Sr7Au5 in C2/m, (001) surface by DFT (r2SCAN) => specific surface energy 0.52 J m-2
La2NiAlO6 in C2/m by r²SCAN+U => Curie point temperature 23 K, mean-field transition temperature T_MF 29 K, Θ_CW 29 K, magnon bandwidth W 22 meV, magnon stiffness 73 meV Å², exchange stiffness 0.26 pJ/m
LiMgMoF6 in P-31c by r²SCAN+U => average Li Bader charge 0.92 e, average Mg Bader charge 1.80 e, average Mo Bader charge 2.17 e, average F Bader charge -0.82 e
Mg2SiTe4 in Pnma by r²SCAN+rVV10 shifted to the HSE06 gap => refractive index along the a axis at 589 nm 3.04, index of refraction along b at a wavelength of 589 nm 2.99, refractive index n_c at 589 nm 3.17